crystal  symmetry  theory  maximum local spin magnetic moment μ$_{spin}$ within a sphere [μB]
Cr2GeC  R-3m  r2SCAN  2.01
Pu-In-Bi compound PuIn$_{2}$Bi  P4/mmm  r2SCAN+rVV10  5.35